Computed values

Co-Au-Cu-In compound CoAu2CuIn (#156) by DFT-PBEsol (remark: another spin order may be lower) => magnetic moment 1.09 μB/formula unit
magnesium rhodium antimonide Mg2RhSb (#216) by r2SCAN+rVV10 => magnetic moment 0.00 μB/formula unit
La2TeI4 (P21/m) by r2SCAN+D4 => magnetic moment 0.00 μB/formula unit
KTaO5Te (#12) by DFT-r2SCAN => magnetic moment 0.00 μB/formula unit